First-principles data

Calculations on HfSn2S2Se4 (C2/m) with HSE06+D3 yield a cell volume V (Z = 2) of 460.1 Å³. Calculations on Mo2S3 (P2_1/m) with vdW-DF-cx yield a unit-cell volume (Z = 2) of 160.8 Å³ and a volume per atom of 16.08 Å³. Calculations on AgGaTe2 (Amm2) with DFT (PBEsol) yield a unit cell volume (32 atoms) of 969.1 Å³. With optPBE-vdW, we obtain for Ru4Rh (I4/m) a unit cell volume (Z = 2) of 139.9 Å³. With DFT-LDA, we obtain for Pd2In3 (P-3m1) a unit cell volume of 94.82 Å³ and a number of formula units Z of 1. With r2SCAN meta-GGA, we obtain for Sc2Co (C2/m) a cell volume of 231.0 Å³, a number of formula units Z of 4 and a volume per atom of 19.25 Å³. Calculations on Sr2GeSe4 (Ama2) with r2SCAN meta-GGA yield a cell volume V of 824.3 Å³ and a number of formula units Z of 4. With PBE+D3(BJ), we obtain for Pd3Bi2AlI2 (I-4m2) a unit cell volume (16 atoms) of 392.3 Å³. With r2SCAN+U, we obtain for CuAuCrO5 (P2_1/m) a cell volume (Z = 4) of 447.4 Å³ and a volume per atom of 13.98 Å³. With r2SCAN+rVV10, we obtain for W3Ru5B2 (P4/mbm) a unit cell volume (20 atoms) of 254.6 Å³. With DFT (PBE), we obtain for BaSe2 (C2/c) a cell volume (12 atoms) of 407.4 Å³ and a volume per atom of 33.95 Å³. Calculations on KHg2AlS4 (I222) with r2SCAN+D3(BJ)-ATM yield a volume of the conventional unit cell (16 atoms) of 406.4 Å³ and a volume per atom of 25.40 Å³.